r²SCAN predicts that HgIn2S4 (space group Fd-3m) has a total spin moment of 0.00 μB/formula unit.
r²SCAN gives Ba2Ru3O10 (space group C2/m) a total spin moment of 0.09 μB/formula unit.
rev-vdW-DF2+SOC gives Ba2OsBiO6 (barium osmium bismuth oxide) (space group No. 148) (remark: not the ground state) a total spin moment of 2.62 μB/formula unit.
r²SCAN gives TmCuAs2 (thulium copper arsenide) (space group No. 129) (remark: 4f moments left out) a total spin moment of 0.00 μB/formula unit.
optPBE-vdW gives Ti2CrN (titanium chromium nitride) (space group No. 194) (remark: another spin order may be lower) a total spin moment of 2.05 μB/formula unit.
r²SCAN predicts that BaGdO3 (barium gadolinium oxide) (space group No. 167) has a total spin moment of 6.0 μB/formula unit.
r²SCAN gives PbY2O2 (lead yttrium oxide) (space group No. 139) a total spin moment of 0.00 μB/formula unit.
r²SCAN gives NdSc3Zr4O14 (space group R-3m) (remark: 4f moments left out) a total spin moment of 0.00 μB/formula unit.